First-principles data

compound, symmetry, functional, remark, result
MnCoAlB₂, "Amm2, no. 38", PBEsol, -, volume of the unit cell (10 atoms) 88.77 Å³
TiPtS4, C2/m, PBE+D3(BJ), -, volume of the unit cell (Z = 2) 219.7 Å³; volume per atom 18.31 Å³
cubic TiC, -, r²SCAN, -, volume of the unit cell (8 atoms) 81.36 Å³; volume per atom 10.17 Å³
ordered Na₀.₇₅Li₀.₂₅Br, "Cmc2₁, no. 36", PBE, -, volume of the unit cell (32 atoms) 870.4 Å³; volume per atom 27.20 Å³
MoSeS, "C2/m, no. 12", GFN1-xTB (tight binding), doubtful: it relaxed to a cell whose proportions differ from the given one's by over 8%, volume of the unit cell (Z = 8) 457.0 Å³
Fe2IrAl3, P4/mmm, r²SCAN, -, volume of the unit cell 73.08 Å³; number of atoms in the cell 6
Ti₅B₆, "Cmmm, no. 65", r²SCAN, -, volume of the unit cell 220.2 Å³; number of atoms in the cell 22
MoAl, "P4/nmm, no. 129", SevenNet-l3i5 (machine-learned potential), -, volume of the unit cell 61.76 Å³; number of formula units Z 2
Ba₂IrCuS₆, "I4/m, no. 87", MACE-MPA-0 (machine-learned potential), -, volume of the unit cell 463.4 Å³; number of atoms in the cell 20
Ca₂MgO₃, "P3̄m1, no. 164", HSE06, -, volume of the unit cell 73.50 Å³; number of formula units Z 1
ZnSiP₂, "P4̄m2, no. 115", r²SCAN, -, volume of the unit cell (Z = 1) 75.48 Å³
TiMnO₄, "P2/c, no. 13", r²SCAN, not the ground state, volume of the unit cell (Z = 2) 115.8 Å³
KSc₆Te₆Se₃, "P3̄1m, no. 162", r2SCAN+rVV10, -, volume of the unit cell 486.1 Å³; number of atoms in the cell 16
Mg₂GaGe, "C2, no. 5", BEEF-vdW, -, volume of the unit cell (8 atoms) 163.9 Å³; volume per atom 20.48 Å³
Si₅CSn₄, "P1, no. 1", PBE, -, volume of the unit cell 230.7 Å³; number of atoms in the cell 10
Mg₆S₄SeTe, "P3m1, no. 156", AM05, -, volume of the unit cell (12 atoms) 299.3 Å³
Ga₂(SeO₄)₃, "R3̄, no. 148", r2SCAN+rVV10, -, volume of the unit cell (hexagonal axes) 1362 Å³; number of formula units Z 6
RbTl₂ScF₆, "P2₁/c, no. 14", r²SCAN, -, volume of the unit cell 386.6 Å³; number of formula units Z 2; volume per atom 19.33 Å³
AcIr₂P, "Cmcm, no. 63", r²SCAN, -, volume of the unit cell 309.8 Å³; number of formula units Z 4; volume per atom 19.36 Å³
K₄MoO₄, "P4̄2₁c, no. 114", r²SCAN, -, volume of the unit cell 325.1 Å³; number of atoms in the cell 18
B2 CdAg, -, PBE, doubtful, volume of the unit cell (Z = 1) 39.03 Å³
Ti₆Ir₇Ga₁₆, "Fm3̄m, no. 225", r²SCAN, -, volume of the unit cell (116 atoms) 1783 Å³; volume per atom 15.37 Å³
Ga₇P₆As, "R3m, no. 160", GFN1-xTB (tight binding), -, volume of the unit cell (hexagonal axes) 953.1 Å³; number of formula units Z 3; volume per atom 22.69 Å³
ZnAlON, "Pmc2₁, no. 26", r²SCAN, -, volume of the unit cell (8 atoms) 88.16 Å³
UMo4C4, I4/m, PBEsol, -, volume of the unit cell (Z = 2) 213.5 Å³; volume per atom 11.86 Å³
Ag5Fe2F12, C2/m, r2SCAN+U, -, volume of the unit cell 549.5 Å³; number of atoms in the cell 38
Cu₃TaSe₂S₂, "Cmm2, no. 35", r²SCAN, -, volume of the unit cell (Z = 2) 347.9 Å³; volume per atom 21.74 Å³
CrAsO₄, "Cmcm, no. 63", r2SCAN+U, -, volume of the unit cell (24 atoms) 266.9 Å³
ordered W₀.₈₇₅Mo₀.₁₂₅, "R3̄m, no. 166", r²SCAN, -, volume of the unit cell (hexagonal axes) 762.2 Å³; number of atoms in the cell 48
SrZn₃, "R3̄m, no. 166", MACE-MPA-0 (machine-learned potential), -, "volume of the unit cell (hexagonal axes, 12 atoms) 282.0 Å³"
LiRuAs₂O₆, "R3, no. 146", PBEsol, not the ground state, volume of the unit cell (hexagonal axes) 383.3 Å³; number of formula units Z 3
TlBaNbO4, P212121, r²SCAN, -, volume of the unit cell 534.0 Å³; number of formula units Z 4